DFT results

Within DFT-r2SCAN, TiNiCuIn (F-43m) is found to have a volume of the conventional unit cell (16 atoms) of 229.9 Å³.

InGaAt6 (C2) was studied in BEEF-vdW, where its conventional cell volume (16 atoms) equals 760.4 Å³.

orthorhombic AgCoCl3 (Cmc2_1) was studied in HSE06+D3 (remark: not the ground state), where its volume of the unit cell (Z = 4) equals 499.2 Å³ and its volume per atom equals 24.96 Å³.

Hf2SeTe3 (Pm) was studied in PET-MAD-S 1.6 (machine-learned potential), where its cell volume equals 185.4 Å³ and its number of formula units Z equals 1.

ScZn2 (P6/mmm) was studied in DFT (LDA), where its volume of the unit cell equals 47.85 Å³, its number of atoms in the cell equals 3 and its volume per atom equals 15.95 Å³.

Within HISS+SOC, monoclinic LiScPt (P2_1/m) is found to have a cell volume (6 atoms) of 101.4 Å³.

Within mBEEF, CoPtNi2GeSi (P4mm) is found to have a volume of the conventional unit cell of 72.11 Å³, a number of formula units Z of 1 and a volume per atom of 12.02 Å³.

ZrS (P4/nmm) was studied in MACE-MPA-0 (machine-learned potential), where its cell volume V equals 72.50 Å³ and its number of atoms in the cell equals 4.

tetragonal NaCa2SbO (P4/mmm) was studied in DFT-PBEsol, where its volume of the unit cell equals 103.5 Å³, its number of atoms in the cell equals 5 and its volume per atom equals 20.70 Å³.

chalcopyrite AgGaTe2 was studied in DFT-HSE06, where its volume of the conventional unit cell equals 493.5 Å³ and its number of atoms in the cell equals 16.

Hf2V3W4 (Immm) was studied in PET-MAD-S 1.6 (machine-learned potential), where its cell volume V (18 atoms) equals 291.9 Å³.

Within DFT-r2SCAN, orthorhombic Fe32AsSe8S23 (Cmm2) is found to have a conventional cell volume (128 atoms) of 2592 Å³ and a volume per atom of 20.25 Å³.

cubic Zn2P (Fm-3m) was studied in PET-OMat-S (machine-learned potential), where its unit-cell volume equals 209.9 Å³ and its number of atoms in the cell equals 12.

Within r2SCAN+D4, orthorhombic ZrAsBr (Pmmn) is found to have a volume of the unit cell (6 atoms) of 163.1 Å³.

monoclinic Ni2PI (Cm) was studied in PET-MAD-S 1.6 (machine-learned potential), where its unit-cell volume equals 140.9 Å³ and its number of formula units Z equals 2.

Within DFT-r2SCAN, orthorhombic La3Au4Ge4 (Immm) is found to have a conventional cell volume (22 atoms) of 498.7 Å³ and a volume per atom of 22.67 Å³.

Within DFT-r2SCAN, tetragonal ReCo5Al4 (P4/mmm) is found to have a unit-cell volume (Z = 1) of 116.4 Å³.

Within DFT-PBEsol, C40 WSi2 is found to have a conventional cell volume (9 atoms) of 120.2 Å³.

Within PET-OMAD-S (machine-learned potential), tetragonal Ta2PtAl5 (P4/mmm) is found to have a conventional cell volume of 126.1 Å³ and a number of atoms in the cell of 8.

Within DFT-r2SCAN, Ho4PtAl (F-43m) is found to have a conventional cell volume of 2434 Å³ and a number of formula units Z of 16.

Within rigid-ion Morse (force field), monoclinic Ge3SiO8 (C2/m) is found to have a unit cell volume of 219.3 Å³ and a number of formula units Z of 2.

Within r2SCAN+rVV10, tetragonal Pb4Hg3Br10 (I422) is found to have a cell volume (Z = 2) of 1079 Å³.

Within DFT-PBE, TaNb3Ge2Se2 (C2) is found to have a unit-cell volume of 284.4 Å³, a number of formula units Z of 2 and a volume per atom of 17.78 Å³.

ScTi2N2 (Immm) was studied in DFT-r2SCAN, where its conventional cell volume (Z = 2) equals 123.3 Å³.